First-principles data

In2Ba (space group P6/mmm) / PET-OMAD-S (machine-learned potential) / lowest zone-centre optic mode frequency (negative when imaginary) 20.98 cm⁻¹
SnZnCu2SeTe3 (space group Cm), +2% biaxial strain in the (001) plane / DFT-r2SCAN / lowest zone-centre optic mode frequency (negative when imaginary) 54.20 cm⁻¹
AlMo3 (space group Fm-3m) / EAM (force field) / lowest zone-centre optic mode frequency (negative when imaginary) 182.0 cm⁻¹
Co2PtPd (space group P4/mmm) / SevenNet-l3i5 (machine-learned potential) / lowest zone-centre optic mode frequency (negative when imaginary) 52.33 cm⁻¹
CsKO (space group P4/nmm) / DFT (LDA) / lowest zone-centre optic mode frequency (negative when imaginary) -48.61 cm⁻¹
Nb2SiC (space group P63/mmc) / PET-OMAD-S (machine-learned potential) / lowest zone-centre optic mode frequency (negative when imaginary) 104.7 cm⁻¹
alpha-Li2O / DFT-PBEsol / lowest zone-centre optic mode frequency (negative when imaginary) 443.5 cm⁻¹
Mg2H2O3 (space group P-3m1) / r2SCAN+D3(BJ) / lowest zone-centre optic mode frequency (negative when imaginary) 153.1 cm⁻¹
hexagonal SnNi3, +1.6% biaxial strain in the (0001) plane / DFT-HSE06 / lowest zone-centre optic mode frequency (negative when imaginary) 92.91 cm⁻¹
Rh2Hf2AsP (space group P-4m2) / optB88-vdW / lowest zone-centre optic mode frequency (negative when imaginary) 113.5 cm⁻¹
Sn2PbMgTe4 (space group P2/m), +4.5% biaxial strain in the (001) plane, other dimensions held / DFT-r2SCAN / lowest zone-centre optic mode frequency (negative when imaginary) -69.87 cm⁻¹
InRhZrMg (space group F-43m) / DFT-PBEsol / lowest zone-centre optic mode frequency (negative when imaginary) 80.65 cm⁻¹ / conduction-electron mean free path at room temperature 3.186 nm
Fe2O5 (space group C2/m), on the lattice of Ru2O5 / DFT-PBEsol / lowest zone-centre optic mode frequency (negative when imaginary) -374.3 cm⁻¹
ordered W0.25Mo0.75N (space group C2/m) / SevenNet-0 (machine-learned potential) / lowest zone-centre optic mode frequency (negative when imaginary) 75.37 cm⁻¹
GeBiTe3 (space group R-3) / r2SCAN+D3(BJ) / lowest zone-centre optic mode frequency (negative when imaginary) 30.22 cm⁻¹
Y4Te3S4 (space group C2/m), +1.2% shear strain between [100] and [010] / DFT-PBEsol / lowest zone-centre optic mode frequency (negative when imaginary) -32.61 cm⁻¹ / average ε∞ 9.167 / long-wavelength refractive index n∞ averaged over polarisation directions 3.028
LaAlGe (space group P-6m2) / DFT-PBEsol / lowest zone-centre optic mode frequency (negative when imaginary) 39.23 cm⁻¹
CaMn2Si2N (space group I4/mmm) / DFT-r2SCAN (remark: not the ground state) / lowest zone-centre optic mode frequency (negative when imaginary) 139.2 cm⁻¹
NbScO4 (space group C2/m) / MACE-MPA-0 (machine-learned potential) / lowest zone-centre optic mode frequency (negative when imaginary) 82.22 cm⁻¹
Hg2Cd2Se3Te (space group Pm), -0.75% biaxial strain in the (100) plane / DFT-PBEsol / lowest zone-centre optic mode frequency (negative when imaginary) 20.15 cm⁻¹
beta-GaTe, +2.4% uniaxial strain along [1-100], other dimensions held / rVV10 / lowest zone-centre optic mode frequency (negative when imaginary) 15.24 cm⁻¹
chalcopyrite GaCuSe2, at 4 GPa / DFT-r2SCAN / lowest zone-centre optic mode frequency (negative when imaginary) 60.88 cm⁻¹ / average lattice thermal conductivity at room temperature 11.51 W/(m·K) / phonon thermal conductivity perpendicular to the c-axis at room temperature 11.30 W/(m·K) / lattice contribution to the c-axis thermal conductivity at room temperature 11.92 W/(m·K) / isotropic average of the lattice thermal conductivity tensor at room temperature in the absence of isotopic disorder 11.65 W/(m·K)
wurtzite CdS (space group P63mc), -2% uniaxial strain along [0001] / AM05 / lowest zone-centre optic mode frequency (negative when imaginary) 44.52 cm⁻¹
Pb2Na2S3 (space group C2/m) / LC-ωPBE / lowest zone-centre optic mode frequency (negative when imaginary) -40.68 cm⁻¹
Li2MgBr4 (space group Cmmm), +0.75% shear strain between [100] and [001] / DFT-HSE06 / lowest zone-centre optic mode frequency (negative when imaginary) 60.46 cm⁻¹
Pt3Co (space group Pm-3m), +1.2% shear strain between [110] and [001] / DFT-PBEsol / lowest zone-centre optic mode frequency (negative when imaginary) 118.4 cm⁻¹
Zr2NbCo2 (space group Immm), +3.6% biaxial strain in the (001) plane / DFT-r2SCAN / lowest zone-centre optic mode frequency (negative when imaginary) 128.4 cm⁻¹
Pt3Ir5 (space group P4/mmm), at 5 GPa / PET-MAD-S 1.6 (machine-learned potential) / lowest zone-centre optic mode frequency (negative when imaginary) 52.58 cm⁻¹
As2STeSe (space group P2/m), on the lattice of Sb2STeSe / rVV10 / lowest zone-centre optic mode frequency (negative when imaginary) -142.8 cm⁻¹
LaAlSi (space group P-6m2) / HISS / lowest zone-centre optic mode frequency (negative when imaginary) 97.21 cm⁻¹
La2SbTe (space group P4/mmm) / PET-OMat-S (machine-learned potential) / lowest zone-centre optic mode frequency (negative when imaginary) 52.64 cm⁻¹
ordered InSb0.75P0.25 (space group Cm) / DFT-PBEsol / lowest zone-centre optic mode frequency (negative when imaginary) 26.38 cm⁻¹